Crystal	Symmetry	Method	Volume of the conventional unit cell [Å³]	Number of formula units Z	Volume per atom [Å³]
BaLaZnNbO6	P1	HSE	132.1	1	13.21